Computed values

When BaSrLaMnSiHF4 (space group R3m) is calculated with r2SCAN, the cell volume (hexagonal axes, Z = 3) is 556.5 Å³ and the volume per atom is 18.55 Å³.

We ran r2SCAN on ordered AlP0.5Sb0.5 (space group Ama2) and found that its unit-cell volume (32 atoms) is 789.1 Å³ and its volume per atom is 24.66 Å³.

When Eu2Mn12P7 (space group P-6) is calculated with PBE+U, the volume of the conventional unit cell is 276.8 Å³ and the number of atoms in the cell is 21.

When KBaBO3 (space group C2/m) is calculated with OFR2, the cell volume V (Z = 4) is 362.9 Å³.

We ran PBE on Be2Al3GaO8 (space group Pm) and found that its cell volume V is 151.8 Å³ and its number of formula units Z is 1.

When Ca2PtAu (space group Amm2) is calculated with r²SCAN+SOC, the cell volume is 190.9 Å³ and the number of formula units Z is 2.

When LuCo3B2 (space group P6/mmm) is calculated with optB88-vdW, the volume of the unit cell (Z = 1) is 63.72 Å³.

We ran PBEsol on Ta2PtAl3 (space group R-3m) and found that its cell volume (hexagonal axes) is 275.5 Å³ and its number of atoms in the cell is 18.

When Sr3ScCrO6 (space group R-3c) is calculated with r²SCAN+U, the unit cell volume (hexagonal axes, Z = 6) is 889.7 Å³.

When Nb3B4 (space group Immm) is calculated with HSE06, the volume of the unit cell is 144.5 Å³, the number of atoms in the cell is 14 and the volume per atom is 10.32 Å³.

We ran r2SCAN on W3Tc (space group Fm-3m) and found that its cell volume V is 248.3 Å³ and its number of formula units Z is 4.

When TaTiSi3C5 (space group Cm) is calculated with r2SCAN, the cell volume V (20 atoms) is 232.7 Å³.

When BaSrTi2O6 (space group Amm2) is calculated with PET-MAD-S 1.6 (machine-learned potential), the cell volume V (20 atoms) is 249.2 Å³ and the volume per atom is 12.46 Å³.

We ran SevenNet-l3i5 (machine-learned potential) on ZnAl6SnN8 (space group Pm) and found that its cell volume (Z = 1) is 182.6 Å³ and its volume per atom is 11.42 Å³.

When Ga5NP2As2 (space group R3m) is calculated with PET-MAD-S 1.6 (machine-learned potential), the unit cell volume (hexagonal axes) is 579.9 Å³, the number of atoms in the cell is 30 and the volume per atom is 19.33 Å³.

We ran vdW-DF-C09 on In3VO4 (space group Imm2) and found that its unit cell volume (16 atoms) is 286.3 Å³.